At the hybrid DFT (HSE06) level, AgInSi2AsP3 in #1 (temperature: 300, grain: 50) shows a highest principal lattice thermal conductivity at 300 K from the Peierls–Boltzmann equation with the HSE06 hybrid functional of 10.63 W/mK, a κ_L,avg (300 K, isotopically pure, BTE, HSE06) of 10.02 W/mK, a τ_4ph⁻¹/τ_tot⁻¹ for heat-carrying phonons at T = 300 K (HSE06, Boltzmann equation) of 9.2 %, a phonon MFP at 50% of cumulative κ_L at 300 K from the HSE06 Boltzmann transport equation of 315.1 nm, an a-axis lattice thermal conductivity at 300 K (BTE, HSE06) of 10.14 W/mK and a HSE06 phonon thermal conductivity in the b direction at 300 K from Boltzmann transport theory of 10.61 W/mK. According to PET-OMat-S (machine-learned potential), Hf6RuTeSe in #174 has a stiffness matrix element C44 of 66.08 GPa, a Poisson's ratio ν_H in the Hill approximation of 0.323, a longitudinal wave speed c_L in a polycrystal of 3.789 km/s, a speed of sound (shear waves, polycrystal) of 1.939 km/s and a Debye temperature from elastic constants of 236.7 K. According to r²SCAN+U shifted to the HSE06 gap, Hg2Mn2SF6 in Fd-3m has a RI (long-wavelength limit) of 1.86, an ε_inf of 3.44, a refractive index at a wavelength of 589 nm of 1.91, a direct absorption onset at α = 1 μm⁻¹ of 3.19 eV, a calculated absorption onset relative to the band gap of 1.97 eV and a direct absorption onset at α = 10 μm⁻¹ of 5.05 eV. At the DFT (r2SCAN) level, LuRu3B2 in #191 (remark: metallic, and in good metals electrons carry most of the heat) shows a Pugh's ductility index (B/G) of 2.14, a longitudinal speed of sound of 6.06 km/s, a transverse wave speed c_T of 3.25 km/s, an average elastic wave velocity v_m of 3.63 km/s, a T_Debye of 462 K and a minimal lattice thermal conductivity (k_min) of 1.3 W/mK. At the DFT (r2SCAN) level, PdPt14Ge in #65 shows a density of states at the Fermi level of 1.01 per eV per atom. At the r²SCANh level, LiMg2InSb4 in #7 shows a formation enthalpy of -0.36 eV/atom. At the r²SCAN+U level, Cs7Fe4F15 in P21/c shows a Neel temperature of 12 K, a mean-field critical temperature of 53 K, a T_CW of -27 K, a total magnon bandwidth W_mag of 8.0 meV and a spin-wave velocity along the fastest direction of 1.9 km/s. At the DFT (r2SCAN) level, In3Al3NP5 in #156 (uniaxial strain ε = +0.5% along [1-100]) shows an energy difference ΔE with respect to the unstrained lattice of 0.165 meV/atom and a stress along the uniaxial loading direction (positive for tension) of 0.534 GPa. According to r²SCAN+rVV10, RbNa2In3I6 in #12 has an energy above the convex hull of 54 meV/atom, an energy of cohesion of 2.63 eV/atom, a density ρ of 4.30 g/cm3 and a formation energy with SOC of -0.967 eV/atom. According to DFT (r2SCAN), MnSn3S6 in #11 has an n-type DOS effective mass of 1.5 m0, an effective density of states in the conduction band at 300 K of 4.6e+19 cm⁻³, a CB1–CB2 separation within the CBM spin channel of 0.13 eV, a hole eff. mass of 3.5 m0, a valence band DOS mass of 4.0 m0 and a VB effective density of states at 300 K of 2e+20 cm⁻³. At the r²SCAN+rVV10 level, Ba4RhI2Cl in #10 shows a chlorine 3p occupation number per atom of 5.8 and an occupied Cl 3p band center relative to the Fermi level of -6.77 eV. According to PBEsol+DMFT, the (110) surface of YNiF5 in C2/c (10.1 Å film) (remark: not the ground state) has a largest long-lived d-shell local moment in the paramagnetic state of 1.935 μB and a highest instantaneous on-site magnetic moment of the d electrons of 1.952 μB. At the r²SCAN+rVV10 level, Y5AgSe8 in #216 shows a Pugh's ductility index (B/G) of 4.15, a longitudinal speed of sound of 3.96 km/s, a transverse wave speed c_T of 1.69 km/s, an average elastic wave velocity v_m of 1.91 km/s, a T_Debye of 185 K and a minimal lattice thermal conductivity (k_min) of 0.43 W/mK. At the DFT-PBEsol level, ZrTiN2O in #12 (remark: doubtful: the cell and its end members may not have kept one structure) shows a Ti2N2O–Zr2N2O mixing energy (C2/m endmembers as reference) of -45.51 meV/atom. At the DFT (r2SCAN) level, Y6SnP2S3 in C2/m shows a B_0 of 82 GPa. According to r²SCAN+rVV10, Rb3Bi2As in #15 has a calculated bandgap energy of 0.00 eV.